Calculated properties

We ran r²SCAN+rVV10 on Y3In3TiS8 [R-3m] and found that its Y c-axis RMS displacement at 298 K is 0.120 angstrom, its square root of the mean-square displacement (MSD) of Y along an axis normal to c at 298 K is 0.084 angstrom, its In c-axis RMS displacement at 298 K is 0.208 angstrom, its square root of the mean-square displacement (MSD) of In along an axis normal to c at 298 K is 0.160 angstrom, its Ti c-axis RMS displacement at 298 K is 0.107 angstrom and its square root of the mean-square displacement (MSD) of Ti along an axis normal to c at 298 K is 0.093 angstrom.
When InSe(0001) (P6$_{3}$/mmc) grown on LaBr$_{3}$(10$\bar{1}$0) is calculated with r²SCAN+rVV10, the separation work is 0.134 J/m^2, the shortest distance across the interface is 3.37 angstrom and the interface dipole is 0.0205 eV.
When Ba$_{3}$Rh$_{2}$Sn$_{3}$ [Cmcm] is calculated with r²SCAN, the interband imaginary permittivity ε″ at 3 eV is 7.3 and the interband imaginary permittivity ε″ at 5 eV is 5.1.
When Hf$_{2}$ZrNiPd$_{3}$As$_{4}$ [Pm] is calculated with r²SCAN, the atomic volume is 17.5 A^3/atom.
We ran r²SCAN on beta-Ca$_{3}$N$_{2}$ and found that its centroid of the Ca-projected phonon DOS is 212 cm-1 and its centroid of the N-projected phonon DOS is 356 cm-1.
We ran HSE06 on the (100) surface of GaAl4As3Sb2 [I-4m2] (4.2 Å film) and found that its surface ionization potential is 5.55 eV.
When LaCo3O6 [C2/m] (at 600 K) is calculated with r²SCAN+U, the 100 × F$_{cubic}$/F$_{harmonic}$ at classical thermal displacements is 18, the percent of heat-carrying phonon scattering due to four-phonon processes is 6 and the coherence contribution to lattice thermal conductivity in percent is 3.
When Nd3Ni6Si2 [Im-3m] is calculated with r²SCAN, the reflectance at 450 nm is 49 %, the reflectance at 550 nm is 63 %, the reflectance at 633 nm is 69 % and the reflectance at 650 nm is 69 %.
We ran r²SCAN on PrHf$_{4}$N$_{6}$ [Cmcm] and found that its bulk elastic modulus is 223 GPa.
When a film, in (110) orientation, of YPdNiIn (roughly 9 Å in thickness, outermost In sites occupied by Tl) is calculated with HISS+SOC, the WF is 3.46 eV.
When MnPtGa [P$\bar{6}$2m] is calculated with r²SCAN, the formation enthalpy is -0.63 eV atom⁻¹.
When a nearest-neighbor $\mathrm{V_{S}}$–$\mathrm{H_{i}}$ pair in tungstenite (WS$_{2}$) [P6$_{3}$/mmc] is calculated with HSE06, the pairing energy for Fermi energy at the valence band edge (energy released on pairing) is 1.41 eV, the pairing energy for Fermi energy at mid-gap (energy released on pairing) is 1.90 eV, the pairing energy for Fermi energy at the conduction band edge (energy released on pairing) is 1.99 eV and the pairing energy for neutral pair from neutral constituents (energy released on pairing) is 2.16 eV.
We ran r²SCAN on Sr$_{2}$SnN$_{2}$ [Cmce] (temperature: 600 K) (remark: metallic, and in good metals electrons carry most of the heat; the lattice part leaves out scattering by electrons, so may be too high) and found that its lattice contribution to the thermal conductivity is 1.9 W/(m K), its isotope-pure lattice thermal conductivity (LTC) is 1.9 W/(m K), its lattice thermal conductivity κ$_{L}$ for 100 nm grains is 1.5 W/(m K), its lattice component of thermal diffusivity is 0.95 mm²/s, its isochoric heat capacity Cv is 1.98 MJ/(m³ K) and its specific-heat-weighted anharmonic phonon linewidth in percent of frequency is 4.5.
When Sn$_{2}$TeO$_{6}$ [P$\bar{3}$1m] is calculated with HSE06+D3(BJ), the calculated energy gap is 2.84 eV.
We ran r²SCAN with HSE06's shift on amorphous (Ta$_{2}$O$_{5}$)$_{0.504}$(HfO$_{2}$)$_{0.406}$(ZrO$_{2}$)$_{0.09}$ (remark: a learned potential made the glass) and found that its calculated Tauc bandgap E$_{g}$ is 4.777 eV and its refractive index at a wavelength of 633 nm is 2.112.
When β-MnO$_{2}$ (double counting: following, bands: pbesol, kelvin: 600) is calculated with PBEsol+DMFT at 600 K with no U on the anions, the proportion of states on the magnetic ions at the poorer edge of the DMFT band gap, defined as 0 if the gap is absent or set by a broad band is 52 %.